With r²SCAN, we obtain for Sr2Ag2RuO6 (space group No. 12) a magnetisation of 0.12 T and a spin polarisation at Fermi level of 98 %.
Calculations on AcSbOS2 (space group No. 129) with r²SCAN+rVV10 yield an electrons per atom (filled shells, Sb 5p) of 2.0, a band centre from the valence band top (filled shells, Sb 5p) of -3.59 eV, an electrons per atom (filled shells, O 2p) of 4.6, a band centre from the valence band top (filled shells, O 2p) of -2.09 eV, an electrons per atom (filled shells, S 3p) of 4.6 and a band centre from the valence band top (filled shells, S 3p) of -2.43 eV.
With mBEEF, we obtain for Na3LaCl6 (space group R-3) (remark: doubtful: it includes the strain energy of another functional's geometry) a formation energy of -2.33 eV per atom.
Calculations on YPdZnGe2 (space group No. 119) with r²SCAN yield an elastic constant (C11) of 173 GPa, an elastic constant (C12) of 62.2 GPa, an elastic constant (C13) of 80.6 GPa, an elastic constant (C33) of 188 GPa, an elastic constant (C44) of 54.6 GPa and an elastic constant (C66) of 38.6 GPa.
With r²SCAN, we obtain for Cu5Au7 (space group C2/m) a shear modulus of 30 GPa and a Young's modulus of 83 GPa.
With r²SCAN, we obtain for Al5N2PAs2 (space group R3m) (at 2 GPa) a lowest optical phonon at the zone centre (negative if imaginary) of 57.62 cm⁻¹.
Calculations on mobile holes (h⁺) in hexagonal InGaO3 (space group No. 194) with r²SCAN+SOC yield a Seebeck coefficient at 900 K (doping 1e+18 per cm³) of 892 μV/K, a Seebeck coefficient at 900 K (doping 1e+19 per cm³) of 694 μV/K, a Seebeck coefficient at 900 K (doping 1e+20 per cm³) of 496 μV/K and a Seebeck coefficient at 900 K (doping 1e+21 per cm³) of 299 μV/K.
With HSE, we obtain for NdTmS3 (space group P21/m) (remark: 4f levels left out) a computed band gap of 1.39 eV.
Calculations on C3GeSi10 (space group No. 160) with SevenNet-l3i5 (machine-learned potential) yield a volume of 16.0 Å³ per atom.
Calculations on Ta5Ni4As4 (space group No. 87) with r²SCAN yield a mean Bader basin volume (Ta) of 14.8 Å³, a mean Bader basin volume (Ni) of 11.5 Å³ and a mean Bader basin volume (As) of 16.6 Å³.
Calculations on interstitial hydrogen (H(i)) in GeTa2O6 (space group No. 9) (in the growth that favours it most) with r²SCAN with HSE06 band edges yield a formation energy with Fermi level at valence band top (charge +1) of -0.59 eV and a formation energy with Fermi level at valence band top (charge -1) of 4.59 eV.
Calculations on amorphous Si–Ca–B–O–N (30.6 at.% Si, 10.5 at.% Ca, 2.6 at.% B, 18 at.% O and 38.3 at.% N) with r²SCAN+rVV10 (remark: a learned potential made the glass) yield an electronic dielectric constant of 3.55 and a static dielectric constant of 9.40.
With HISS, we obtain for MgHf3N4 (space group Pm-3m) a lowest optical phonon at the zone centre (negative if imaginary) of 148.4 cm⁻¹.
Calculations on the 121Sb Mössbauer effect in RhPtSb2 (space group No. 164) with r²SCAN yield an isomer shift against InSb (Sb) of 0.50 mm/s, a quadrupole coupling (Sb) of -2.93 mm/s, a field gradient Vzz (Sb) of 6.68 ×10²¹ V/m² and a field gradient's asymmetry (Sb) of 0.00.
With r²SCAN, we obtain for Pt5SiAs (space group No. 123) an interband ε2 (3 eV) of 17 and an interband ε2 (5 eV) of 9.3.
With r²SCAN+U, we obtain for Eu2Rh5B4 (space group No. 69) a mean field temperature of 91 K, a Curie Weiss temperature of 91 K and a magnon bandwidth of 11 meV.
Calculations on BaSr4O5(31-2) surface (space group No. 12) (BaSr4O5-terminated, with BaSr4O5 beneath) with r²SCAN yield an outer atoms move out from slab middle (O) of -0.10 Å, an outer atoms move out from slab middle (Sr) of -0.07 Å and an outer atoms move out from slab middle (Ba) of 0.18 Å.
With r²SCAN+U, we obtain for Sr2NiIrO6 (space group No. 12) a shear modulus of 41 GPa and a Young's modulus of 114 GPa.
Calculations on MgNb2Ni3 (space group No. 123) (-0.8% biaxial strain in the (001) plane) with HSEsol (remark: without LO-TO splitting) yield a highest zone-center phonon frequency of 296 cm⁻¹.
With LDA, we obtain for PbAt2 (space group No. 186) (+1.2% uniaxial strain along [11-20]) a lowest optical phonon at the zone centre (negative if imaginary) of 14.30 cm⁻¹.
Calculations on Zr2Rh (space group No. 139) with r²SCAN yield a states at the Fermi level of 0.73 per eV per atom.
With r²SCAN+rVV10, we obtain for Al2Se2IBr (space group No. 8) an electrons per atom (filled shells, Al 3p) of 1.6, an electrons per atom (filled shells, Se 4p) of 4.5, a band centre from the valence band top (filled shells, Se 4p) of -2.97 eV, an electrons per atom (filled shells, I 5p) of 5.3, a band centre from the valence band top (filled shells, I 5p) of -1.84 eV and an electrons per atom (filled shells, Br 4p) of 5.4.
Calculations on Ag2Bi2Al2S3Cl8 (space group No. 190) with r²SCAN+rVV10 yield an effective density of valence states at 300 K of 8.2e+19 per cm³ and a distance to the next valence band of 0.00 eV.
Calculations on Y2NbIr4Si3 (space group No. 115) with r²SCAN yield a volume of 17.3 Å³ per atom.
Calculations on tetragonal BaTiO3 (100) covered by cubic CsPbBr3 (100) with r²SCAN+rVV10 yield a work of separation of 1.05 J/m², a shortest distance across of 2.72 Å and an interface dipole of 0.330 eV.
Calculations on a neutral cobalt monovacancy (V(Co)) in rhombohedral La2CoMnO6 (Co-rich) with r²SCAN+U yield a change of net moment of -1 μB.
Calculations on the (0001) surface of HfTiAs2 (space group P63mc) (ending in half a plane of As over Hf) with r²SCAN yield a work function of 5.23 eV.
Calculations on weberite-type Dy3TaO7 (space group No. 20) with r²SCAN (remark: 4f levels left out) yield a gap slope with pressure of -0.5 meV/GPa, a computed gap slope with log volume of 0.08 eV and a hydrostatic bulk modulus of 149 GPa.
Calculations on C10H14ClNO3 (space group P21) with r²SCAN+rVV10 yield a volume of 9.3 Å³ per atom.
Calculations on Y2ZnSi3 (space group Imm2) with r²SCAN yield an electrons per atom (filled shells, Y 4d) of 2.4, a band centre from the Fermi level (filled shells, Y 4d) of -2.69 eV, an electrons per atom (filled shells, Zn 3d) of 9.9, a band centre from the Fermi level (filled shells, Zn 3d) of -8.25 eV, an electrons per atom (filled shells, Si 3p) of 3.1 and a band centre from the Fermi level (filled shells, Si 3p) of -3.99 eV.
Calculations on C10H14F6N2O4V2 (space group No. 2) with r²SCAN+rVV10 shifted to the HSE06 gap yield a refractive index at 589 nm (at 47° from a) of 1.56, a refractive index at 589 nm (at 37° from b) of 1.76 and a refractive index at 589 nm (at 20° from c) of 1.88.
Calculations on Fe2GaAs2 (space group Pm) with r²SCAN yield a shear modulus of 29 GPa and a Young's modulus of 75 GPa.